Simulation summary

Crystal; Symmetry; Theory; Unit cell volume [Å³]; Number of formula units Z; Volume per atom [Å³]
Zr2F; P-3m1; DFT (r2SCAN); 51.99; 1; 17.33